1T-TaS$_{2}$ contact to 1L MoSi$_{2}$N$_{4}$ | r2SCAN+rVV10 with HSE06 band edges (remark: this method failed a lab check: a barrier's change between two contacts, against spectra) | Schottky barrier to the conduction band: 1.566 eV | Schottky barrier to the valence band: 0.811 eV
hexagonal NbN(10$\bar{1}$0)/CaCN$_{2}$(01$\bar{1}$2) Schottky contact | r2SCAN+rVV10 with HSE06 band edges (remark: this method failed a lab check: a barrier's change between two metals on one substrate) | Schottky barrier to the conduction band: 3.46 eV | Schottky barrier to the valence band: 1.39 eV
Ta2Si on SiGe(001) | r2SCAN with HSE06 band edges | Schottky barrier to the conduction band: 0.58 eV | Schottky barrier to the valence band: 0.46 eV
6H-SiC(0001)/PtZn interface | r2SCAN with HSE06 band edges (remark: this method failed its lab check) | Schottky barrier to the conduction band: 1.51 eV | Schottky barrier to the valence band: 1.39 eV
CaZrO$_{3}$(001)/W(110) interface | r2SCAN+rVV10 with HSE06 band edges | Schottky barrier to the conduction band: 1.65 eV
O-terminated diamond(110)/ZrCu$_{5}$ interface | r2SCAN with HSE06 band edges (remark: this method failed its lab check) | Schottky barrier to the conduction band: 4.08 eV | Schottky barrier to the valence band: 1.22 eV
Pnma PdSi(111) on I-4 BAsO4(100) | r2SCAN+rVV10 with HSE06 band edges (remark: this method failed a lab check: a barrier's change between two metals on one substrate) | Schottky barrier to the conduction band: 1.33 eV | Schottky barrier to the valence band: 5.42 eV
P-6m2 LiPd(0001) on P3121 GaPO4(10-12) | r2SCAN+rVV10 with HSE06 band edges (remark: this method failed a lab check: a barrier's change between two metals on one substrate) | Schottky barrier to the conduction band: 1.03 eV | Schottky barrier to the valence band: 5.68 eV